DFT results

According to MACE-MPA-0 (machine-learned potential), germanium dioxide (#119) has a unit cell volume (Z = 8) of 429.9 Å³ and a volume per atom of 17.91 Å³.

At the PBEsol level, InCu3S3 (#148) shows a unit cell volume (hexagonal axes, Z = 6) of 716.2 Å³ and a volume per atom of 17.05 Å³.

According to r²SCAN, CaRuSiSe5 (#4) has a unit cell volume of 378.2 Å³ and a number of atoms in the cell of 16.

According to r²SCAN, TaTe2Se2 (#28) has a unit cell volume (10 atoms) of 266.0 Å³.

At the PBEsol level, rock-salt scandium nitride (#225) shows a unit cell volume of 88.99 Å³, a number of atoms in the cell of 8 and a volume per atom of 11.12 Å³.

At the PBEsol level, Cu2InSbO6 (#146) shows a unit cell volume (hexagonal axes) of 334.9 Å³ and a number of formula units Z of 3.

At the HSE06 level, SrMg2In2 (I4/mmm) shows a unit cell volume of 288.1 Å³ and a number of atoms in the cell of 10.

According to r²SCAN, silicon diselenide (#20) has a unit cell volume of 689.6 Å³ and a number of formula units Z of 8.